{"formula": "YMgAuGa", "sg": "F-43m", "xc": "r²SCAN", "volume-normalised absorption cross-section of a small spherical particle in water over 400–700 nm [μm²/μm³]": 16, "volume-normalised absorption cross-section of a small spherical particle in water over 700–1350 nm [μm²/μm³]": 5.6}
{"formula": "AuSe2Br", "sg": "Cm", "xc": "r2SCAN+rVV10", "volume-normalised absorption cross-section of a small spherical particle in water over 400–700 nm [μm²/μm³]": 17, "volume-normalised absorption cross-section of a small spherical particle in water over 700–1350 nm [μm²/μm³]": 2.8}
{"formula": "Pd5Sn", "sg": "Cmme", "xc": "r²SCAN", "volume-normalised absorption cross-section of a small spherical particle in water over 400–700 nm [μm²/μm³]": 19, "volume-normalised absorption cross-section of a small spherical particle in water over 700–1350 nm [μm²/μm³]": 4.0}
{"formula": "LaPtSn2", "sg": "Cmcm", "xc": "r²SCAN", "volume-normalised absorption cross-section of a small spherical particle in water over 400–700 nm [μm²/μm³]": 13, "volume-normalised absorption cross-section of a small spherical particle in water over 700–1350 nm [μm²/μm³]": 5.8}
{"formula": "Ca3AuGa2", "sg": "Cmmm", "xc": "r²SCAN", "volume-normalised absorption cross-section of a small spherical particle in water over 400–700 nm [μm²/μm³]": 33, "volume-normalised absorption cross-section of a small spherical particle in water over 700–1350 nm [μm²/μm³]": 4.5}
{"formula": "CaCuP", "sg": "P-6m2", "xc": "r²SCAN", "volume-normalised absorption cross-section of a small spherical particle in water over 400–700 nm [μm²/μm³]": 8.4, "volume-normalised absorption cross-section of a small spherical particle in water over 700–1350 nm [μm²/μm³]": 0.83}
{"formula": "ZrPtGe", "sg": "Pnma", "xc": "r²SCAN", "volume-normalised absorption cross-section of a small spherical particle in water over 400–700 nm [μm²/μm³]": 11, "volume-normalised absorption cross-section of a small spherical particle in water over 700–1350 nm [μm²/μm³]": 3.1}
{"formula": "Sc2NiPt", "sg": "Fm-3m", "xc": "r²SCAN", "volume-normalised absorption cross-section of a small spherical particle in water over 400–700 nm [μm²/μm³]": 24, "volume-normalised absorption cross-section of a small spherical particle in water over 700–1350 nm [μm²/μm³]": 8.0}
{"formula": "HfZr3Sn2C2", "sg": "P3m1", "xc": "r²SCAN", "volume-normalised absorption cross-section of a small spherical particle in water over 400–700 nm [μm²/μm³]": 14, "volume-normalised absorption cross-section of a small spherical particle in water over 700–1350 nm [μm²/μm³]": 6.7}
{"formula": "Cu3MgTe4", "sg": "P-43m", "xc": "r²SCAN", "volume-normalised absorption cross-section of a small spherical particle in water over 400–700 nm [μm²/μm³]": 31, "volume-normalised absorption cross-section of a small spherical particle in water over 700–1350 nm [μm²/μm³]": 12}
{"formula": "Zr2CoZn3", "sg": "R-3m", "xc": "r²SCAN", "volume-normalised absorption cross-section of a small spherical particle in water over 400–700 nm [μm²/μm³]": 17, "volume-normalised absorption cross-section of a small spherical particle in water over 700–1350 nm [μm²/μm³]": 4.5}
{"formula": "YTiGe", "sg": "I4/mmm", "xc": "r²SCAN", "volume-normalised absorption cross-section of a small spherical particle in water over 400–700 nm [μm²/μm³]": 15, "volume-normalised absorption cross-section of a small spherical particle in water over 700–1350 nm [μm²/μm³]": 5.5}
{"formula": "Sr2CaPt4Ga3", "sg": "P-4m2", "xc": "r²SCAN", "volume-normalised absorption cross-section of a small spherical particle in water over 400–700 nm [μm²/μm³]": 25, "volume-normalised absorption cross-section of a small spherical particle in water over 700–1350 nm [μm²/μm³]": 7.2}
{"formula": "ZrRuPtIn", "sg": "F-43m", "xc": "r²SCAN", "volume-normalised absorption cross-section of a small spherical particle in water over 400–700 nm [μm²/μm³]": 10, "volume-normalised absorption cross-section of a small spherical particle in water over 700–1350 nm [μm²/μm³]": 5.4}
{"formula": "AgTe2Se", "sg": "I4mm", "xc": "r2SCAN+rVV10", "volume-normalised absorption cross-section of a small spherical particle in water over 400–700 nm [μm²/μm³]": 16, "volume-normalised absorption cross-section of a small spherical particle in water over 700–1350 nm [μm²/μm³]": 1.3}
{"formula": "Zr2TiC3", "sg": "P-3m1", "xc": "r²SCAN", "volume-normalised absorption cross-section of a small spherical particle in water over 400–700 nm [μm²/μm³]": 14, "volume-normalised absorption cross-section of a small spherical particle in water over 700–1350 nm [μm²/μm³]": 6.2}
{"formula": "Y4NiPd3", "sg": "Pmm2", "xc": "r²SCAN", "volume-normalised absorption cross-section of a small spherical particle in water over 400–700 nm [μm²/μm³]": 21, "volume-normalised absorption cross-section of a small spherical particle in water over 700–1350 nm [μm²/μm³]": 6.6}
{"formula": "MgSc3Hf2N6", "sg": "C2/m", "xc": "r²SCAN", "volume-normalised absorption cross-section of a small spherical particle in water over 400–700 nm [μm²/μm³]": 3.2, "volume-normalised absorption cross-section of a small spherical particle in water over 700–1350 nm [μm²/μm³]": 26}
{"formula": "La2CuZn2", "sg": "C2/m", "xc": "r²SCAN", "volume-normalised absorption cross-section of a small spherical particle in water over 400–700 nm [μm²/μm³]": 21, "volume-normalised absorption cross-section of a small spherical particle in water over 700–1350 nm [μm²/μm³]": 4.4}
{"formula": "Cs2Lu2Sb2S", "sg": "I4/mmm", "xc": "r2SCAN+rVV10", "volume-normalised absorption cross-section of a small spherical particle in water over 400–700 nm [μm²/μm³]": 11, "volume-normalised absorption cross-section of a small spherical particle in water over 700–1350 nm [μm²/μm³]": 2.7}
{"formula": "Rh3Zn2Ge2", "sg": "R-3m", "xc": "r²SCAN", "volume-normalised absorption cross-section of a small spherical particle in water over 400–700 nm [μm²/μm³]": 19, "volume-normalised absorption cross-section of a small spherical particle in water over 700–1350 nm [μm²/μm³]": 6.6}
{"formula": "MgAuAl2", "sg": "Cmcm", "xc": "r²SCAN", "volume-normalised absorption cross-section of a small spherical particle in water over 400–700 nm [μm²/μm³]": 10, "volume-normalised absorption cross-section of a small spherical particle in water over 700–1350 nm [μm²/μm³]": 5.1}
{"formula": "pyrochlore lead antimonate", "xc": "r²SCAN", "volume-normalised absorption cross-section of a small spherical particle in water over 400–700 nm [μm²/μm³]": 2.0, "volume-normalised absorption cross-section of a small spherical particle in water over 700–1350 nm [μm²/μm³]": 2.4}
{"formula": "SmZn5", "sg": "P6/mmm", "xc": "r²SCAN", "volume-normalised absorption cross-section of a small spherical particle in water over 400–700 nm [μm²/μm³]": 11, "volume-normalised absorption cross-section of a small spherical particle in water over 700–1350 nm [μm²/μm³]": 5.7}
{"formula": "divanadium phosphide", "sg": "Pnma", "xc": "r²SCAN", "volume-normalised absorption cross-section of a small spherical particle in water over 400–700 nm [μm²/μm³]": 13, "volume-normalised absorption cross-section of a small spherical particle in water over 700–1350 nm [μm²/μm³]": 4.6}
{"formula": "orthorhombic palladium monosilicide", "xc": "r²SCAN", "volume-normalised absorption cross-section of a small spherical particle in water over 400–700 nm [μm²/μm³]": 14, "volume-normalised absorption cross-section of a small spherical particle in water over 700–1350 nm [μm²/μm³]": 8.3}
{"formula": "Y2NiP2", "sg": "P63/mmc", "xc": "r²SCAN", "volume-normalised absorption cross-section of a small spherical particle in water over 400–700 nm [μm²/μm³]": 15, "volume-normalised absorption cross-section of a small spherical particle in water over 700–1350 nm [μm²/μm³]": 6.4}
{"formula": "NdSbTe", "sg": "P4/nmm", "xc": "r2SCAN+rVV10", "volume-normalised absorption cross-section of a small spherical particle in water over 400–700 nm [μm²/μm³]": 14, "volume-normalised absorption cross-section of a small spherical particle in water over 700–1350 nm [μm²/μm³]": 7.8}
{"formula": "Ba2Rh3Sn", "sg": "R-3m", "xc": "r²SCAN", "volume-normalised absorption cross-section of a small spherical particle in water over 400–700 nm [μm²/μm³]": 19, "volume-normalised absorption cross-section of a small spherical particle in water over 700–1350 nm [μm²/μm³]": 5.0}
{"formula": "Zr2Pt9Cu", "sg": "P4/mmm", "xc": "r²SCAN", "volume-normalised absorption cross-section of a small spherical particle in water over 400–700 nm [μm²/μm³]": 9.9, "volume-normalised absorption cross-section of a small spherical particle in water over 700–1350 nm [μm²/μm³]": 3.5}
{"formula": "Ca2Ni2Ge", "sg": "Fdd2", "xc": "r²SCAN", "volume-normalised absorption cross-section of a small spherical particle in water over 400–700 nm [μm²/μm³]": 24, "volume-normalised absorption cross-section of a small spherical particle in water over 700–1350 nm [μm²/μm³]": 5.8}
{"formula": "MgCoPd6", "sg": "P4/mmm", "xc": "r²SCAN", "volume-normalised absorption cross-section of a small spherical particle in water over 400–700 nm [μm²/μm³]": 16, "volume-normalised absorption cross-section of a small spherical particle in water over 700–1350 nm [μm²/μm³]": 3.8}